Computed values

1. spinel ZnFe2O4 (Fd-3m): r2SCAN+U lattice constant a 8.449 Å [experimental value: a = 8.44 Å (spinel, 298 K, furnace reacted at 800 C, slightly off stoichiometry, about 5% unreacted oxides, powder X-ray diffraction)]
2. TaPd2Al (P4/mmm), (001) biaxial strain, ε = +2%: r2SCAN meta-GGA lattice constant a 2.944 Å, lattice constant c 7.041 Å, density 11.45 g/cm³, mean distance to the nearest neighbour 2.665 Å, shortest distance from Al to its first shell of neighbours 2.599 Å, longest distance from Al to its first shell of neighbours 2.944 Å
3. MnCoNi2Al4 (P4/mmm): DFT (PBEsol) lattice constant a 2.872 Å, lattice constant c 5.654 Å, density 6.038 g/cm³, mean distance to the nearest neighbour 2.463 Å, mean distance from Mn to its 12 nearest neighbours 2.585 Å, mean distance from Co to its 12 nearest neighbours 2.585 Å
4. MgGa2Se2Te2 (C2): DFT (PBEsol) lattice constant a 8.280 Å, lattice constant b 11.11 Å, lattice constant c 5.870 Å, density 4.852 g/cm³, mean distance to the nearest neighbour 2.511 Å, β of the conventional cell 133.0 °